At the r2SCAN with HSE06 band edges level, an Ag-on-Cd antisite (Ag_Cd) in Ag3BiCd2O6 [C2/m] (in equilibrium with the host's decomposition products) shows an energy of defect formation with the Fermi level at the gap centre of 0.64 eV.

At the GGA-PBEsol level, InGa3Al2N6 [C222] (-3% isotropic strain within the (001) plane) (remark: without LO-TO splitting) shows a highest Γ-point phonon frequency of 727 cm⁻¹.

According to r²SCAN, Nb3As [P42/n] has a shortest Nb–Nb bond length of 2.60 Å and a nearest-neighbour Nb–As distance of 2.61 Å.

According to r2SCAN shifted to the HSE06 gap, tetragonal NaTaO3 [P4/mbm] has a threshold energy for direct absorption of 1 per micrometer of 4.58 eV, a computed offset of the absorption onset above the band gap of 0.79 eV, a threshold energy for direct absorption of 10 per micrometer of 4.74 eV, an optical absorption coefficient for vertical transitions at a wavelength of 589 nm of 0.00 per μm and a photovoltaic efficiency limit of a 0.5 μm film from direct optical transitions of 0.0 %.

According to r2SCAN+rVV10, W3MoSe2S6 [P3m1] (T = 300 K) has a phonon frequency below which 50% of the heat is carried of 98 cm⁻¹ and a phonon frequency below which 90% of the heat is carried of 145 cm⁻¹.

At the r2SCAN+rVV10 level, OsO2F3 [Pc] shows a C44 of 18.8 GPa, a C55 of 19.1 GPa, a C66 of 16.5 GPa, a C15 of 4.6 GPa, a C25 of 2.1 GPa and a C35 of 2.5 GPa.

At the r2SCAN+DMFT at 600 K level, Sr5Ti5O13 [P-1] shows a minimum of the magnetic-ion character at the VBM and at the CBM (DMFT, 0 if gapless or if the gap is set by a wide band) of 0.00 %.

At the PBEsol+DMFT at 300 K with a fixed double counting, paramagnetic level, Co21Sn2B6 [Fm-3m] (double counting: fixed, bands: pbesol, kelvin: 300) shows a DMFT spectral gap in the paramagnetic state of 0.0 eV, a DMFT mass enhancement of 1.88, a coefficient of the T-linear electronic heat capacity per formula unit in DMFT of 281.7 mJ/(mol K²), a largest screened local moment along one axis from paramagnetic DMFT of 0.42 Bohr magnetons and a largest instantaneous local magnetic moment along one axis from DMFT of 1.64 Bohr magnetons.

At the HSE level, NiScGaO4 [Imma] shows a largest magnitude of the magnetisation integrated over one Ni-centred atomic sphere of 1.71 Bohr magnetons.

According to vdW-DF3-opt1, BaSrBeAs2 [Cm] has a computed electronic band gap of 0.00 eV.

According to HSE, K3Li2F6 [Fmmm] has a largest magnitude of the magnetisation integrated over one F-centred atomic sphere of 0.25 Bohr magnetons.

At the HSE06 + SOC level, p-type transport in K2LiVO4 [C2/m] (remark: The holes are so heavy that they may hop rather than move in bands, which the calculation assumes) shows a S (300 K, doping 1e+18 cm⁻³) of 756 μV/K, a S (300 K, doping 1e+19 cm⁻³) of 557 μV/K, a S (300 K, doping 1e+20 cm⁻³) of 360 μV/K and a S (300 K, doping 1e+21 cm⁻³) of 171 μV/K.

At the r²SCAN level, ScNbSn [P4/nmm] shows a d ln μ/d ln V of the magnetic moment μ of -0.18 and a hydrostatic bulk modulus of 103 GPa.

According to r²SCAN, BaMg3Au [P21/m] has an ε′(633 nm) of -14 and an optical dielectric constant (imaginary part, 633 nm) of 15.

At the HSE level, NiB2O4 [C2/c] shows a computed direct gap Eg^dir of 5.36 eV, a mass per unit volume of 4.48 g/cm³ and an energy relative to the most stable decomposition products of -2 meV atom⁻¹.

According to r²SCAN, Au2ZnSiS4 [Pmn21] has an atomic volume of 21.1 Å^3/atom.

At the r²SCAN level, Cu2CdCl4 [I-42m] shows a computed minimum direct band gap of 1.028 eV.

At the r²SCAN level, Ti5RhPt4 [P4/mmm] shows a mean atoms-in-molecules (AIM) charge on Ti of 1.41 e, a mean atoms-in-molecules (AIM) charge on Rh of -1.40 e and a mean atoms-in-molecules (AIM) charge on Pt of -1.41 e.

According to r2SCAN + SOC, Cd2SnSiP4 [I-4] has an intrinsic thermopower at 900 K of -390 μV/K.

According to r2SCAN+U, Ni2InO4 [Fd-3m] has a magnetization of 0.45 T and a P(EF) of 100 %.

At the GGA-PBEsol level, HfTiGa2Sb2 [Imma] shows an average DOS within approximately ±0.4 eV of the Fermi level of 0.746 states/eV per atom, a GH of 48.87 GPa, a Young's modulus (Voigt–Reuss–Hill average) of 125.9 GPa, a maximum zone-centre vibrational frequency of the computational cell of 232.8 cm⁻¹, an energy relative to the composition-weighted average of TiGaSb and HfGaSb in their P4/nmm forms of 14.73 meV atom⁻¹ and a Voigt-Reuss-Hill Poisson ratio ν_VRH of 0.288.

According to r²SCAN, LiNpF4 [C2/c] has a nearest-neighbour Li–F distance of 1.89 Å and a nearest-neighbour Np–F distance of 2.38 Å.

At the r²SCAN level, Ti6RhGa [Amm2] shows a formation energy per atom of -0.34 eV atom⁻¹.

According to r²SCAN, scheelite-type LuVO4 [I41/a] has a distance to the convex hull of 21 meV atom⁻¹, a crystal binding energy relative to isolated atoms of 6.62 eV atom⁻¹ and a mass per unit volume of 7.09 g/cm³. Measurements on LuVO4 (zircon type, I41/amd) find a density of 6.23 g/cm³.